DFT results

At the r2SCAN+rVV10 level, sodium indium gallium iodide (Na₂InGa₃I₆) (C2/m) shows a unit cell volume of 846.5 Å³, a number of atoms in the cell of 24 and a volume per atom of 35.27 Å³. At the r2SCAN level, calcium plutonium hydride (Ca₄PuH₁₀) (R3̄m) shows a unit cell volume (hexagonal axes, 45 atoms) of 589.0 Å³. According to PBEsol, intermetallic Ta₅WRu₆ (Immm) has a volume of the conventional unit cell (24 atoms) of 368.3 Å³. According to SCAN, magnesium zinc yttrium silicide (MgZnYSi₂) (Pmmm) has a unit cell volume (5 atoms) of 91.77 Å³. According to PW91, NiSb (F-43m) has a unit cell volume of 184.8 Å³ and a number of atoms in the cell of 8. At the r2SCAN+rVV10 level, W₂N₃I₃ (Pm) shows a cell volume V of 190.7 Å³, a number of atoms in the cell of 8 and a volume per atom of 23.84 Å³. According to r2SCAN, scandium manganese gallium carbide (Sc₂Mn₂Ga₂C) (C2/m) has a cell volume (14 atoms) of 202.2 Å³. At the r2SCAN level, NiO2F (C2221) shows a conventional cell volume (Z = 4) of 149.3 Å³ and a volume per atom of 9.332 Å³. At the PBE level, strontium indium tantalum oxide (Sr₂InTaO₆) (P4/mmm) shows a unit cell volume of 141.4 Å³ and a number of atoms in the cell of 10. At the HSE06 level, potassium titanium oxide (K₂Ti₄O₉) (C2/m) shows a unit cell volume of 801.7 Å³ and a number of atoms in the cell of 60. At the r2SCAN level, platinum zinc germanide (PtZnGe) (P4₂/mmc) shows a unit-cell volume of 103.6 Å³ and a number of formula units Z of 2. According to r2SCAN+rVV10, PtSn2 (I4/mcm) has a unit cell volume of 249.8 Å³ and a number of formula units Z of 4.